{"compound": "ThP₄O₁₂", "space_group": "#2", "method": "HSE06", "calculated VBM–CBM gap [eV]": 7.69}
{"compound": "PuPa₂K₃Se₆", "space_group": "#12", "method": "HSE06", "remark": "HSE06 closes the semilocal gap, though in our runs on magnetic salts it nearly always widened so narrow a gap, so its electrons may have settled in another state", "calculated VBM–CBM gap [eV]": 0.00}
{"compound": "Ho₂SmK₃Te₆", "space_group": "#12", "method": "r2SCAN+rVV10", "remark": "4f levels left out", "calculated VBM–CBM gap [eV]": 1.54}
{"compound": "zinc(II) oxide (ZnO)", "system": "+1.5% shear strain between [11-20] and [1-100]", "observed": "unstrained ZnO (wurtzite, P63mc): band gap = 3.44 eV (low temperature)", "method": "TPSSh", "calculated VBM–CBM gap [eV]": 1.70}
{"compound": "tribarium tungstate (Ba₃WO₆)", "space_group": "#148", "method": "HSE06", "calculated VBM–CBM gap [eV]": 4.46}
{"compound": "Sr3SiO5", "space_group": "P4/ncc", "method": "HSE06", "calculated VBM–CBM gap [eV]": 5.65}
{"compound": "C22H20N2O18U2", "space_group": "P-1", "method": "r2SCAN+rVV10", "calculated VBM–CBM gap [eV]": 2.22}
{"compound": "AlAu₂", "space_group": "#140", "observed": "AlAu2 (phase not stated): band gap = 0 eV (metallic, no gap)", "method": "HSEsol", "calculated VBM–CBM gap [eV]": 0.00}